With GGA-PBEsol, we obtain for Cr2Mo3 (space group P4/mmm) a formation energy of 0.07 eV per atom.
With GGA-PBEsol, we obtain for Al4GaAs4P (space group I-4m2) a lowest optical phonon at the zone centre (negative if imaginary) of 65.93 cm⁻¹, a mean electronic relative permittivity of 9.955, a mean lattice thermal conductivity at 300 K of 29.61 W/(m K), a lattice thermal conductivity across the c axis at 300 K of 34.70 W/(m K), a mean lattice thermal conductivity at 300 K with a single isotope of each element of 29.78 W/(m K) and a long-wavelength refractive index (mean over directions) of 3.155.
Calculations on Hf2Ni2Au (space group P4/mbm) with PET-OMat-S (machine-learned potential) yield a shear modulus (Hill average) of 63.04 GPa, a Young's modulus (Hill average) of 167.4 GPa, an elastic constant C11 of 240.4 GPa, an elastic constant C12 of 113.7 GPa, an elastic constant C13 of 136.3 GPa and an elastic constant C33 of 203.0 GPa.
With HSE06 + SOC, we obtain for conduction electrons in In2TeSe (space group P-6m2) a Seebeck coefficient at 600 K (doping 1e+18 per cm³) of -310 μV/K, a Seebeck coefficient at 600 K (doping 1e+19 per cm³) of -139 μV/K and a Seebeck coefficient at 600 K (doping 1e+20 per cm³) of -45 μV/K.
With r2SCAN+U, we obtain for GdCrTeO6 (space group P-31c) a rms displacement along one axis at 298 K (Gd) of 0.069 Å, a rms displacement along one axis at 298 K (Cr) of 0.060 Å, a rms displacement along one axis at 298 K (Te) of 0.055 Å and a rms displacement along one axis at 298 K (O) of 0.078 Å.
Calculations on Mn3Ta2Ti (space group P4/mmm) with r²SCAN yield a reflectance (450 nm) of 59 %, a reflectance (550 nm) of 57 %, a reflectance (633 nm) of 55 % and a reflectance (650 nm) of 55 %.
Calculations on SrCaHgP2 (space group Cmc21) with r2SCAN+rVV10 yield a field gradient Vzz (Sr) of 3.80 ×10²¹ V/m², a field gradient's asymmetry (Sr) of 0.04, a quadrupole coupling size (Sr) of 28.0 MHz, a highest NQR line (Sr) of 4.67 MHz, a field gradient Vzz (Ca) of 1.18 ×10²¹ V/m² and a field gradient's asymmetry (Ca) of 0.28.
Calculations on the (331) surface of NaBa2BrO6 (space group Fm-3m) with r²SCAN (remark: may be polar) yield a surface energy of 1.07 J/m².
Calculations on Cu2PO4 (space group P-1) (T/K = 300) with r²SCAN yield a median speed (heat carriers) of 2.0 km/s.
Calculations on Sn4PdCo (space group P4/mmm) with r²SCAN (remark: without LO-TO splitting) yield a highest zone-center phonon frequency of 187 cm⁻¹.
Calculations on Ba2As2TeO9 (space group P-1) with r²SCAN yield an electrons per atom (filled shells, Te 5s) of 1.5, a band centre from the valence band top (filled shells, Te 5s) of -8.24 eV, an electrons per atom (filled shells, Te 5p) of 1.9, a band centre from the valence band top (filled shells, Te 5p) of -4.34 eV, an electrons per atom (filled shells, O 2p) of 5.1 and a band centre from the valence band top (filled shells, O 2p) of -2.17 eV.
With r²SCAN, we obtain for La4RhSi3 (space group Pmm2) a log moment slope with log volume of 5.45 and a hydrostatic bulk modulus of 60.3 GPa.